Calculated properties

Sc3VPt12 (P4/mmm, no. 123) by DFT-r2SCAN -> net magnetization 0.00 μ_B/atom
CrVMoN3 (P3m1, no. 156) by PBEsol+SOC (remark: doubtful) -> net magnetization 0.20 μ_B/atom
KMgPO4 (P21) by DFT-r2SCAN -> net magnetization 0.00 μ_B/atom
Ca2CoPt3Ge4 (P-4m2, no. 115) by DFT-r2SCAN -> net magnetization 0.00 μ_B/atom
perovskite KMgH3 by DFT-r2SCAN -> net magnetization 0.00 μ_B/atom
Sc2(SeO3)(SeO4)(TeO3) (P2_1/c, no. 14) by r2SCAN+rVV10 -> net magnetization 0.00 μ_B/atom
La4Ag3Si (P4/mmm, no. 123) by DFT-r2SCAN -> net magnetization 0.05 μ_B/atom
Mn2GeS4 (Pnma, no. 62) by DFT-r2SCAN -> net magnetization 0.00 μ_B/atom
Hf2Zr7InC8Sb (R3m, no. 160) by DFT-r2SCAN -> net magnetization 0.00 μ_B/atom
CrTe2I (C2/m), sheet, 1 layer by r2SCAN+rVV10 -> net magnetization 0.75 μ_B/atom
MoZn (Amm2, no. 38) by r2SCAN+rVV10 -> net magnetization 0.00 μ_B/atom
ordered Mg2.5Hg0.5Ga (I4/mcm, no. 140) by DFT-r2SCAN -> net magnetization 0.00 μ_B/atom
Y8Si (P-62m) by DFT-r2SCAN -> net magnetization 0.00 μ_B/atom
K4PaPu3O12 (I4/mmm) by DFT-r2SCAN -> net magnetization 0.15 μ_B/atom
Y5ZrN6 (C2/m, no. 12) by DFT-r2SCAN -> net magnetization 0.00 μ_B/atom
FeAlBr6 (Cm) by r2SCAN+U+rVV10 -> net magnetization 0.00 μ_B/atom